| crystal | symmetry | system | method | remark | result |
|---|---|---|---|---|---|
| PaOSI | R3m, No. 160 | - | r2SCAN shifted to the HSE06 gap + spin-orbit coupling | - | ordinary-ray index of refraction at a wavelength of 589 nm 3.30; RI at 589 nm (along c) 3.09 |
| B3 BeTe | - | -2.4% axial strain in the [110] direction | LDA | - | atomic volume 21.1 Å³ per atom |
| Al₂Cu₂S₃Te | C2, No. 5 | - | r2SCAN | - | CBM effective mass 0.27 m_0 |
| ThSi2-type BaGe2 | I41/amd | - | r2SCAN | - | phonon cutoff energy 28 meV |
| Y2Au5F21 | P2/c | - | r2SCAN | - | calculated minimum direct band gap with spin-orbit coupling 2.36 eV |
| Ru₂HfP₂ | I4/mmm, No. 139 | - | PET-MAD-S 1.6 (machine-learned potential) | - | elastic constant C44 79.58 GPa; ν_H 0.303; isotropic aggregate V_P 5.658 km s⁻¹; speed of sound (shear waves, polycrystal) 3.005 km s⁻¹; Debye temperature from elastic wave velocities 411.0 K |
| C22H22N6O4 | P-1 | - | r2SCAN + spin-orbit coupling | - | VB spin splitting 0.00 meV; valence-band linear Rashba/Dresselhaus spin-splitting coefficient 0.00 eV Å; conduction-electron spin splitting 0.00 meV; spin-splitting parameter α of the conduction band 0.00 eV Å |
| dittmarite-type KMgPO₄·H₂O | - | n-type carriers | r2SCAN + spin-orbit coupling | - | thermopower at 300 K for a doping level of 1e+18 cm⁻³ -398 μV K⁻¹; thermopower at 300 K for a doping level of 1e+19 cm⁻³ -208 μV K⁻¹; thermopower at 300 K for a doping level of 1e+20 cm⁻³ -66 μV K⁻¹ |
| CdMn₃N | Pm3̄m, No. 221 | - | r2SCAN | not the ground state | ΔH_f -0.31 eV per atom |
| AgVTi | I4/mmm, No. 139 | - | r2SCAN | - | atomic volume 16.7 Å³ per atom |
| Sb2(SO4)3 | P21/c | O vacancy, site 4e at 0.21 0.06 0.07 | r2SCAN with HSE06 band edges | further charges may be stable | 0–0 transition energy for electron capture starting from charge state +2 3.25 eV; configuration-coordinate crossing-point barrier for electron capture by the +2 charge state 0.00 eV |
| ZrAgCd | P63/mmc | (11-20) surface | r2SCAN | - | meta-GGA (r2SCAN) adsorption energy for *F -2.347 eV |
| Hf₆CN₂ | P3̄1m, No. 162 | -0.5% equibiaxial strain in (101̄0) | r2SCAN | - | c lattice constant 5.185 angstrom; ρ 13.09 g/cc; avg. NN distance r_NN 2.251 angstrom; d_min(C–first shell) 2.257 angstrom; first-shell C bond distance (max.) 2.269 angstrom; lattice strain Δd/d_0 of the (101̄0) planes 0.232 % |
| SrSiO₃ | Pm3̄m, No. 221 | Sr-site Li (Li_Sr) | r2SCAN with HSE06 band edges | further charges may be stable | unpaired electron count at charge 0 1; unpaired electron count at charge -1 0.00 |
| ScSnSe3 | Cmc21 | electrons | HSE06 + spin-orbit coupling | - | thermopower at 900 K for a doping level of 1e+18 cm⁻³ 4 μV K⁻¹; thermopower at 900 K for a doping level of 1e+19 cm⁻³ 4 μV K⁻¹; thermopower at 900 K for a doping level of 1e+20 cm⁻³ 4 μV K⁻¹; thermopower at 900 K for a doping level of 1e+21 cm⁻³ 7 μV K⁻¹ |
| Mo₃InMgLiO₁₂ | P1̄, No. 2 | - | r2SCAN | - | hole mass m_h at 3° off the b-axis 9.2 m_0 |
| PtPd₂Yb | P4/mmm, No. 123 | -1.6% equibiaxial strain in (001) | r2SCAN | doubtful: the average over energy may be far from the value at the Fermi level itself, and can even change the other way | DOS near E_F (about ±0.2 eV) 4.462 states/eV per atom |
| Fe₂CsSe₃ | Cmcm, No. 63 | - | r2SCAN+rVV10 | - | 11 component of the elastic stiffness tensor in Voigt notation 31.6 GPa; 12 component of the elastic stiffness tensor in Voigt notation 14.7 GPa; 13 component of the elastic stiffness tensor in Voigt notation 17.5 GPa; 22 component of the elastic stiffness tensor in Voigt notation 23.2 GPa; 23 component of the elastic stiffness tensor in Voigt notation 7.7 GPa; 33 component of the elastic stiffness tensor in Voigt notation 64.3 GPa |
| Zr₆CO(0001) slab | P3̄1c, No. 163 | terminated by half a plane of O over 3 Zr | r2SCAN | - | work function φ 4.06 eV |
| In₂Cu | C2/c, No. 15 | - | r2SCAN | - | lightness (L*) 92; a* -2; color parameter b* 1; chroma (C*_ab) 2 |
| BaAu2GeSe4 | I222 | - | r2SCAN+rVV10 | - | Ba 5p PDOS per atom integrated over occupied states 6.0; VBM-referenced center of mass of the occupied Ba 5p partial DOS -13.67 eV; Au 5d PDOS per atom integrated over occupied states 9.6; VBM-referenced center of mass of the occupied Au 5d partial DOS -3.70 eV; Ge 4s PDOS per atom integrated over occupied states 1.3; VBM-referenced center of mass of the occupied Ge 4s partial DOS -10.35 eV |
| FeCoAl2 | P4/mmm | double counting: fixed, bands: r2scan, kelvin: 600 | r2SCAN+DMFT at 600 K with a fixed double counting, paramagnetic | - | DMFT gap in the paramagnetic phase 0.0 eV; largest long-time local moment (z component, paramagnetic DMFT) 1.02 Bohr magnetons; largest DMFT instantaneous on-site magnetic moment (z component) 1.83 Bohr magnetons |
| Sr4ZrN4 | P-1 | - | HSE06 + spin-orbit coupling | - | intrinsic thermopower along the most conductive direction at 900 K -825 μV K⁻¹; thermopower S at 900 K (undoped, direction of second-highest electrical conductivity) -849 μV K⁻¹; intrinsic Seebeck coefficient along the least conductive principal axis at 900 K -828 μV K⁻¹ |
| ThCr2Si2-type Pd₂BaAs₂ | I4/mmm, No. 139 | pressure: 3 GPa | LAK | - | DOS near E_F (about ±0.2 eV) 0.413 states/eV per atom |
| BiY₃O₇(102) slab | P1̄, No. 2 | terminated by 3 O over 3 O and O, from the bulk band edges | HSE06 | - | surface ionization energy 7.44 eV |
| Ni2Mn2Cr2O9 | P-3c1 | temperature: 300 | Boltzmann equation in r2SCAN+U | - | average frequency-normalised phonon broadening at 300 K from r2SCAN+U Boltzmann transport calculations 0.69 %; relative contribution of phonon coherences to the lattice thermal conductivity at 300 K (BTE, r2SCAN+U) 2.22 % |
| NbTiSb | I4mm, No. 107 | - | r2SCAN | - | intrinsic resistivity at 300 K 27.9 micro-ohm cm |
| L12 Pt₃Mn | - | AFM ↑↑↓↓ | PBEsol | - | avg. NN distance r_NN 2.738 angstrom |
| Al₄Ni₁₅Fe | P4/mmm, No. 123 | - | r2SCAN | - | atomic volume 10.9 Å³ per atom |
| Cu₂YO₄ | C2/c, No. 15 | O-site As (As_O), substituted fraction x = 1/16 | HSE12 | - | DOS near E_F (about ±0.4 eV) 0.000 states/eV per atom; total spin moment per cell 5 Bohr magnetons; largest single-site spin moment (m_max) 0.751 Bohr magnetons |
| Ba₄Ta₂O₉(101̄0) covered by Mg(101̄0), coincidence cell 4 | - | - | r2SCAN+rVV10 | - | shortest interatomic distance across the interface 2.07 angstrom; interfacial dipole 2.84 eV |
| MoVTe4 | Cm | sheet, 3 layers | HSE06+D3(BJ) | - | calculated band gap 0.00 eV |